Computed values

[DFT-LDA] HISTi (No. 160): volume of the conventional unit cell (hexagonal axes) = 196.0 Å³, number of formula units Z = 3
[r2SCAN meta-GGA] FeSi-type GaPd: volume of the conventional unit cell (Z = 4) = 118.0 Å³, volume per atom = 14.75 Å³
[r²SCAN+U] Fe₂Mn₃O₆ (No. 12): volume of the conventional unit cell (22 atoms) = 243.1 Å³
[SevenNet-0 (machine-learned potential)] N₂NbTiZr₂ (No. 38): volume of the conventional unit cell = 177.0 Å³, number of formula units Z = 2, volume per atom = 14.75 Å³
[DFT (PBE)] MoIrCo2 (P4/mmm): volume of the conventional unit cell = 50.73 Å³, number of formula units Z = 1
[PET-OMat-S (machine-learned potential)] Al₃CuRh₂ (No. 10): volume of the conventional unit cell (Z = 1) = 81.16 Å³, volume per atom = 13.53 Å³
[rSCAN] rock-salt InN: volume of the conventional unit cell = 100.9 Å³, number of atoms in the cell = 8
[DFT-LDA] gamma-CuTi: volume of the conventional unit cell (4 atoms) = 53.78 Å³
[r²SCAN+rVV10] AgCuF₆Rb₂ (No. 127): volume of the conventional unit cell (20 atoms) = 303.2 Å³, volume per atom = 15.16 Å³
[DFT (PBEsol)] K2Li2AsBr (R3m): volume of the conventional unit cell (hexagonal axes, 18 atoms) = 586.9 Å³, volume per atom = 32.60 Å³
[DFT (PBEsol)] Ca₆OSc₂ (No. 225): volume of the conventional unit cell = 1073 Å³, number of formula units Z = 4
[rMS-RPBEl] CoRuNi4Zn2C2 (I4/mmm): volume of the conventional unit cell (Z = 2) = 216.9 Å³
[DFT (PBEsol)] La₅O₉Y (No. 146): volume of the conventional unit cell (hexagonal axes, 45 atoms) = 697.0 Å³
[r2SCAN meta-GGA] double perovskite Ca₂MnO₆Re: volume of the conventional unit cell = 234.0 Å³, number of atoms in the cell = 20, volume per atom = 11.70 Å³
[r²SCAN+rVV10] I₃MgRb (No. 62): volume of the conventional unit cell (Z = 4) = 740.4 Å³
[r2SCAN meta-GGA] Hg₄STe₃ (No. 156): volume of the conventional unit cell = 265.6 Å³, number of atoms in the cell = 8